When RhNiFe$_{4}$ in No. 12 is calculated with r2SCAN meta-GGA, the bulk resistivity times mean free path along the axis where the product is largest is 10.3 ×10⁻¹⁶ Ω m² and the degree of spin polarization of the current is 59 %.
When In$_{2}$Ti$_{6}$N in No. 139 is calculated with r2SCAN meta-GGA, the bulk resistivity times mean free path along the axis where the product is largest is 29.7 ×10⁻¹⁶ Ω m² and the degree of spin polarization of the current is -21 %.
When Ru$_{5}$V$_{6}$Nb in No. 65 is calculated with r2SCAN meta-GGA, the bulk resistivity times mean free path along the axis where the product is largest is 10.3 ×10⁻¹⁶ Ω m² and the degree of spin polarization of the current is 13 %.
When Zn$_{3}$Y$_{5}$ in No. 123 is calculated with r2SCAN meta-GGA, the bulk resistivity times mean free path along the axis where the product is largest is 55.8 ×10⁻¹⁶ Ω m².
We ran r2SCAN meta-GGA on AlTi$_{2}$Sb$_{3}$ in No. 115 and found that its bulk resistivity times mean free path along the axis where the product is largest is 96.8 ×10⁻¹⁶ Ω m².
We ran r2SCAN meta-GGA on TiMnRu2 in P4/mmm and found that its bulk resistivity times mean free path along the axis where the product is largest is 19.1 ×10⁻¹⁶ Ω m².
We ran r2SCAN meta-GGA on CuNiMg$_{2}$ in No. 123 and found that its bulk resistivity times mean free path along the axis where the product is largest is 10.9 ×10⁻¹⁶ Ω m².
We ran r2SCAN meta-GGA on ZrSc$_{6}$Y in No. 187 and found that its bulk resistivity times mean free path along the axis where the product is largest is 37.8 ×10⁻¹⁶ Ω m² and its degree of spin polarization of the current is -41 %.
When AuAgPdFe in No. 99 is calculated with r2SCAN meta-GGA, the bulk resistivity times mean free path along the axis where the product is largest is 13.4 ×10⁻¹⁶ Ω m² and the degree of spin polarization of the current is 60 %.
When ZnMgCa in No. 14 is calculated with r2SCAN meta-GGA, the bulk resistivity times mean free path along the axis where the product is largest is 24.4 ×10⁻¹⁶ Ω m².
When Al$_{5}$AgFe$_{4}$ in No. 123 is calculated with r2SCAN meta-GGA, the bulk resistivity times mean free path along the axis where the product is largest is 53.0 ×10⁻¹⁶ Ω m².
We ran r2SCAN meta-GGA on Pd$_{6}$La$_{2}$SiB in No. 166 and found that its bulk resistivity times mean free path along the axis where the product is largest is 25.5 ×10⁻¹⁶ Ω m².
When BaCu2Sn2 in P4/nmm is calculated with r2SCAN meta-GGA, the bulk resistivity times mean free path along the axis where the product is largest is 24.9 ×10⁻¹⁶ Ω m².
When Pt2AgGa2 in P4/mbm is calculated with r2SCAN meta-GGA, the bulk resistivity times mean free path along the axis where the product is largest is 19.3 ×10⁻¹⁶ Ω m².
We ran r2SCAN meta-GGA on Mo$_{4}$W$_{5}$Nb in No. 123 and found that its bulk resistivity times mean free path along the axis where the product is largest is 10.8 ×10⁻¹⁶ Ω m².
When Ga$_{3}$InPd in No. 11 is calculated with r2SCAN meta-GGA, the bulk resistivity times mean free path along the axis where the product is largest is 23.9 ×10⁻¹⁶ Ω m².